Simulation summary

crystal; space group; system; functional; remark; result
SrTiN2; P4/nmm; -; PBEsol, with the gap widened to HSE06's; -; "ion-clamped dielectric constant (E_g increased to the HSE06 value) 7.1; static permittivity ε_s (HSE06-corrected band gap) 31.7"
BeCdGeS₄; I4̄, No. 82; -; MACE-MPA-0+D3(BJ) (machine-learned potential); -; formation energy from the elements -0.69 eV atom⁻¹
La5Ni6; Cmmm; -; r2SCAN; -; product of resistivity and electron mean free path along the least favourable axis 31.1 ×10⁻¹⁶ Ω m²
Tl₃VSe₄; I4̄3m, No. 217; -; PET-OMat-S (machine-learned potential); -; formation energy from the elements -0.55 eV atom⁻¹
Sc₆P₃SeS₂; C2/m, No. 12; -; r2SCAN; -; formation energy from the elements -1.92 eV atom⁻¹
KNaZnH₄; P2₁/m, No. 11; -; HSE06; -; "calculated E_g^dir 5.47 eV; calculated band gap including spin-orbit coupling 5.23 eV"
CH4CsN3; Pnma; electrons; r2SCAN + spin-orbit coupling; -; "Seebeck coefficient (1e+18 cm⁻³ doping, 600 K) -747 μV K⁻¹; Seebeck coefficient (1e+19 cm⁻³ doping, 600 K) -548 μV K⁻¹; Seebeck coefficient (1e+20 cm⁻³ doping, 600 K) -349 μV K⁻¹; Seebeck coefficient (1e+21 cm⁻³ doping, 600 K) -146 μV K⁻¹"
ScZrTi2P2; I4mm; -; PBEsol; without LO-TO splitting; ω_max(Γ) 361 1/cm
Si₄N₂O₅ glass; -; W_Si defect; HSE06; "this method missed its lab check in oxides; a learned potential made the glass; HSE06 spreads holes too much in silica"; "σ[ε_vert(+2→+1) − E_VBM] over sites 0.76 eV; σ[ε_vert(+1→0) − E_VBM] over sites 0.50 eV; σ[ε_vert(0→+1) − E_VBM] over sites 0.56 eV; σ[ε_vert(0→-1) − E_VBM] over sites 0.50 eV; σ[ε_vert(-1→0) − E_VBM] over sites 0.77 eV"
Ti4AgC3; P63/mmc; -; r2SCAN; -; mean atomic volume 12.2 Å³/atom
IrCoGe₂(1 1 0) surface; Fm3̄m, No. 225; d_slab = 8.5 Å; r2SCAN; -; magnetic moment per atom 0.36 μ_B/atom
ZrNbB₃; Cmcm, No. 63; -; r2SCAN; -; "interband contribution to ε_2 at 0.5 eV 53; interband contribution to ε_2 at 0.75 eV 41; interband contribution to ε_2 at 1 eV 32; interband contribution to ε_2 at 1.25 eV 28; interband contribution to ε_2 at 1.5 eV 25; interband contribution to ε_2 at 2 eV 21"